First-principles data

rhombohedral intermetallic BaCaPdGa (R3m)
functional: r²SCAN+rVV10
net moment μ_net of the free-standing layer: 0.60 μB per formula unit
layer thickness d (between outermost atomic centres): 3.80 angstrom
layer strain upon isolation from the bulk: 0.9 %
interlayer d-spacing of the bulk: 7.73 angstrom
distance of closest approach between atoms of different layers: 4.55 angstrom

tetragonal Np2O2IBr (P4mm)
functional: r²SCAN+rVV10
net moment μ_net of the free-standing layer: 8 μB per formula unit
layer thickness d (between outermost atomic centres): 5.87 angstrom
interlayer d-spacing of the bulk: 8.41 angstrom
distance of closest approach between atoms of different layers: 3.90 angstrom

trigonal Cr3SeI6Br (P3m1)
functional: r²SCAN+U+rVV10
net moment μ_net of the free-standing layer: 9 μB per formula unit
layer thickness d (between outermost atomic centres): 3.21 angstrom
layer strain upon isolation from the bulk: -0.2 %
interlayer d-spacing of the bulk: 6.48 angstrom
distance of closest approach between atoms of different layers: 3.98 angstrom